Calculated properties

formula	space group	functional	result
NiTi<sub>7</sub>	Im-3m, No. 229	DFT-r2SCAN	unit cell volume (16 atoms) 256.3 Å³; volume per atom 16.02 Å³
Cd<sub>5</sub>SnSe<sub>3</sub>TeS<sub>2</sub>	Cm, No. 8	MACE-MPA-0 (machine-learned potential)	unit cell volume (24 atoms) 585.8 Å³
CdI2-type palladium ditelluride	-	r2SCAN+D4	unit cell volume (3 atoms) 73.71 Å³; volume per atom 24.57 Å³
SnLa<sub>3</sub>	Pm-3m, No. 221	DFT-PBE	unit cell volume 128.8 Å³; number of atoms in the cell 4
BiInNa<sub>2</sub>Br<sub>6</sub>	R3, No. 146	DFT-HSE06	unit cell volume (hexagonal axes, Z = 3) 1046 Å³; volume per atom 34.86 Å³
β-GaCo	-	DFT-PBEsol	unit cell volume (2 atoms) 22.90 Å³
ordered Mg<sub>0.4</sub>Hg<sub>0.4</sub>Zn<sub>0.2</sub>Se	R3m, No. 160	DFT-PBEsol	unit cell volume (hexagonal axes) 792.4 Å³; number of atoms in the cell 30; volume per atom 26.41 Å³
AgCu2In5	Cm	DFT-PBEsol	unit cell volume 319.7 Å³; number of formula units Z 2; volume per atom 19.98 Å³
Cu<sub>2</sub>Sn<sub>2</sub>Ca<sub>3</sub>As<sub>4</sub>	P-3m1, No. 164	DFT-PBEsol	unit cell volume (11 atoms) 250.4 Å³
OsFeTiSi	P3m1, No. 156	DFT-r2SCAN	unit cell volume (Z = 3) 149.9 Å³; volume per atom 12.49 Å³
GaScO<sub>3</sub>	C2/m, No. 12	SevenNet-0 (machine-learned potential)	unit cell volume (20 atoms) 243.2 Å³; volume per atom 12.16 Å³
InNbTaSi	P-3m1, No. 164	DFT-PBEsol	unit cell volume 150.1 Å³; number of atoms in the cell 8